Computed values

With r²SCAN, we obtain for tetragonal Zr$_4$FeGa in P4/mcc a DOS at the Fermi level of 0.81 per eV per atom.

With r²SCAN, we obtain for BaPtCuGa5 in Imm2 a DOS at the Fermi level of 0.34 per eV per atom.

With r²SCAN, we obtain for monoclinic Fe$_4$ZnGe in C2/m a DOS at the Fermi level of 0.29 per eV per atom.

Calculations on tetragonal Mg$_4$CuGa$_5$ in I4 with r²SCAN yield a DOS at the Fermi level of 0.26 per eV per atom.

With r²SCAN, we obtain for Zr6Ge2Si in P-62m a DOS at the Fermi level of 0.48 per eV per atom.

With r²SCAN, we obtain for orthorhombic Mg$_2$Zn$_3$Ga$_3$ in Pmmm a DOS at the Fermi level of 0.29 per eV per atom.

Calculations on tetragonal MoPd$_2$Cu in P4/mmm with r²SCAN yield a DOS at the Fermi level of 0.52 per eV per atom.

Calculations on orthorhombic Ba$_3$Ga$_2$Si$_2$ in Immm with r²SCAN yield a DOS at the Fermi level of 0.35 per eV per atom.